Crystal & Space group & Case & Functional & Remark & Result \\
\hline
Cu2Si & I41/amd & - & r2SCAN & - & mean Bader basin volume (Cu) 11.1 Å³; mean Bader basin volume (Si) 13.5 Å³ \\
Al$_{2}$As$_{3}$In & Cc & - & r2SCAN+rVV10 & - & theoretical least direct gap 1.74 eV \\
Ge$_{2}$MgTb$_{2}$ & P4/mbm & - & r2SCAN & metallic, and in good metals electrons carry most of the heat & electronic thermal conductivity by Wiedemann Franz at 300 K 19 W/(m K); bulk over shear modulus 1.28; longitudinal sound speed 4.72 km/s; transverse sound speed 2.92 km/s; mean sound speed 3.22 km/s; Debye temperature 340 K; minimum lattice thermal conductivity 0.74 W/(m K) \\
lutetium nitride (LuN) & Fm$\bar{3}$m & n-type conduction & r2SCAN + spin-orbit coupling & The undoped crystal's own electrons and holes change the coefficient by 10 μV/K or more up to 10¹⁸ per cm³ at 300 K, up to 10¹⁹ at 600 K and up to 10²⁰ at 900 K, and the second set's often at heavier doping and lower temperature too. Those values hang on the gap, and on giving electrons and holes the same relaxation time. r2SCAN usually makes a gap too narrow & highest power factor over relaxation time (300 K) 8.5 ×10¹⁰ W/(m K² s); highest power factor over relaxation time (600 K) 22 ×10¹⁰ W/(m K² s); highest power factor over relaxation time (900 K) 39 ×10¹⁰ W/(m K² s) \\
B2 ZrRu & Pm-3m & electrons & r2SCAN + spin-orbit coupling & The undoped crystal's own electrons and holes change the coefficient by 10 μV/K or more up to 10²¹ per cm³ at 300 K, up to 10²¹ at 600 K and up to 10²¹ at 900 K, and the second set's often at heavier doping and lower temperature too. Those values, of which some even have their sign reversed, hang on the overlap, and on giving electrons and holes the same relaxation time. HSE06 gives these bands no gap & Seebeck coefficient at 300 K (doping 1e+18 per cm³) 4 μV/K; Seebeck coefficient at 300 K (doping 1e+19 per cm³) 4 μV/K; Seebeck coefficient at 300 K (doping 1e+20 per cm³) 4 μV/K; Seebeck coefficient at 300 K (doping 1e+21 per cm³) 3 μV/K \\
Br$_{2}$CdI$_{2}$Pb & C2/m & sheared by +1.12% between the [010] and [001] axes & rVV10 & - & lowest optical phonon at the zone centre (negative if imaginary) 29.57 cm⁻¹ \\
Co$_{8}$Sn & I4/mmm & - & PET-OMat-S (machine-learned potential) & without LO-TO splitting & top optical phonon 281 cm-1 \\
HgPdTa & P4/nmm & - & HSE06 & - & theoretical band gap 0.00 eV \\